DFT results

Ca₃PtSn₅ (P6̄2m, hexagonal) / DFT (r2SCAN) / states at the Fermi level per eV per atom of its element (Ca 3d) 0.23 / states at the Fermi level per eV per atom of its element (Pt 5d) 0.37 / states at the Fermi level per eV per atom of its element (Sn 5s) 0.099 / states at the Fermi level per eV per atom of its element (Sn 5p) 0.31
ordered SnSe₀.₈₇₅S₀.₁₂₅ (P1, triclinic) / r²SCAN+rVV10 / volume 26.9 Å³ per atom
NaAgPuCl₅ (C2/c, monoclinic) / r²SCAN+rVV10 / formation energy -1.87 eV per atom
YRu₄Sn₆ (I4̄2m, tetragonal) / PBEsol with spin–orbit coupling / root mean square Fermi speed 0.17 ×10⁶ m/s / coupling weighted logarithmic mean phonon energy 13 meV / coupling weighted root mean square phonon energy 16 meV / lambda times mean square phonon energy 100 meV² / phonon energy below which half of lambda lies 13 meV / highest phonon energy 35 meV
Zr₄InGe (P4/mcc, tetragonal) / DFT (r2SCAN) / electrons per atom (filled shells, Ge 4s) 1.3 / band centre from the Fermi level (filled shells, Ge 4s) -8.80 eV / electrons per atom (filled shells, Ge 4p) 3.0 / band centre from the Fermi level (filled shells, Ge 4p) -2.79 eV
monoclinic YO(OH), n-type carriers / r²SCAN with spin–orbit coupling / Seebeck coefficient at 600 K (doping 1e+18 per cm³) -502 μV/K / Seebeck coefficient at 600 K (doping 1e+19 per cm³) -307 μV/K / Seebeck coefficient at 600 K (doping 1e+20 per cm³) -137 μV/K / Seebeck coefficient at 600 K (doping 1e+21 per cm³) -96 μV/K
sapphire (Al₂O₃), Zn–Zr complex (Zn_Al–Zr_Al) / DFT (r2SCAN) / binding energy (positive if they attract) (Zn_Al(+1) + Zr_Al(+1) → Zn_Al–Zr_Al(+2)) -0.27 eV / binding energy (positive if they attract) (Zn_Al(0) + Zr_Al(+1) → Zn_Al–Zr_Al(+1)) 0.14 eV / binding energy (positive if they attract) (Zn_Al(-1) + Zr_Al(+1) → Zn_Al–Zr_Al(0)) 0.71 eV / binding energy (positive if they attract) (Zn_Al(-1) + Zr_Al(0) → Zn_Al–Zr_Al(-1)) 0.25 eV
Zr4NbN4 (I4/m) / PBEsol+DMFT / largest lasting moment of a d shell in the paramagnet 0.129 μB / largest instantaneous moment of a d shell 1.663 μB / mass enhancement of the quasiparticles 1.052